Within PBEsol with spin–orbit coupling, Hf2Ir2La (space group I4/mmm, tetragonal) is found to have an rms Fermi velocity √⟨v_F²⟩ of 0.33 ×10⁶ m/s, an electron–phonon coupling-weighted log-average phonon energy ħω_log of 9.5 meV, a ħω̄_2 of 12 meV, an electron-phonon coupling constant λ times mean square phonon energy of 75 meV², a phonon energy at which the cumulative electron-phonon coupling λ(ω) reaches half its total of 9.6 meV and a high-energy cut-off of the phonon spectrum of 24 meV.

ScTe2 (space group Immm, orthorhombic) was studied in PBEsol with spin–orbit coupling, where its rms Fermi velocity √⟨v_F²⟩ equals 0.62 ×10⁶ m/s, its electron–phonon coupling-weighted log-average phonon energy ħω_log equals 13 meV, its ħω̄_2 equals 16 meV, its electron-phonon coupling constant λ times mean square phonon energy equals 110 meV², its phonon energy at which the cumulative electron-phonon coupling λ(ω) reaches half its total equals 12 meV and its high-energy cut-off of the phonon spectrum equals 30 meV.

YPdAl (space group Pnma) was studied in r2SCAN, where its rms Fermi velocity √⟨v_F²⟩ equals 0.45 ×10⁶ m/s, its electron–phonon coupling-weighted log-average phonon energy ħω_log equals 13 meV, its ħω̄_2 equals 17 meV, its electron-phonon coupling constant λ times mean square phonon energy equals 110 meV², its phonon energy at which the cumulative electron-phonon coupling λ(ω) reaches half its total equals 13 meV and its high-energy cut-off of the phonon spectrum equals 36 meV.

Heusler AlCu2Zr (space group Fm-3m, cubic) was studied in r2SCAN, where its rms Fermi velocity √⟨v_F²⟩ equals 0.75 ×10⁶ m/s, its electron–phonon coupling-weighted log-average phonon energy ħω_log equals 13 meV, its ħω̄_2 equals 17 meV, its electron-phonon coupling constant λ times mean square phonon energy equals 110 meV², its phonon energy at which the cumulative electron-phonon coupling λ(ω) reaches half its total equals 11 meV and its high-energy cut-off of the phonon spectrum equals 36 meV.

LaRh2Zn4 (space group P4_2/mnm, tetragonal) was studied in r2SCAN, where its rms Fermi velocity √⟨v_F²⟩ equals 0.65 ×10⁶ m/s, its electron–phonon coupling-weighted log-average phonon energy ħω_log equals 9.8 meV, its ħω̄_2 equals 13 meV, its electron-phonon coupling constant λ times mean square phonon energy equals 64 meV², its phonon energy at which the cumulative electron-phonon coupling λ(ω) reaches half its total equals 9.6 meV and its high-energy cut-off of the phonon spectrum equals 28 meV.

Within r2SCAN, Ag3Sn (space group Imm2) is found to have an rms Fermi velocity √⟨v_F²⟩ of 1.18 ×10⁶ m/s, an electron–phonon coupling-weighted log-average phonon energy ħω_log of 8.4 meV, a ħω̄_2 of 10 meV, an electron-phonon coupling constant λ times mean square phonon energy of 43 meV², a phonon energy at which the cumulative electron-phonon coupling λ(ω) reaches half its total of 8.4 meV and a high-energy cut-off of the phonon spectrum of 20 meV.

RhTa8 (space group I4/mmm, tetragonal) was studied in PBEsol with spin–orbit coupling, where its rms Fermi velocity √⟨v_F²⟩ equals 0.47 ×10⁶ m/s, its electron–phonon coupling-weighted log-average phonon energy ħω_log equals 14 meV, its ħω̄_2 equals 16 meV, its electron-phonon coupling constant λ times mean square phonon energy equals 120 meV², its phonon energy at which the cumulative electron-phonon coupling λ(ω) reaches half its total equals 15 meV and its high-energy cut-off of the phonon spectrum equals 24 meV.